formula & symmetry & theory & result \\
\hline
Ca$_2$P$_6$O$_{17}$ & P2$_1$ & hybrid DFT (HSE06) & calculated direct band gap 7.65 eV \\
RuIBr$_2$ & Amm2 & hybrid DFT (HSE06) & calculated direct band gap 0.65 eV; calculated SOC-corrected band gap 0.77 eV; calculated smallest direct gap including spin–orbit coupling (SOC) 0.80 eV \\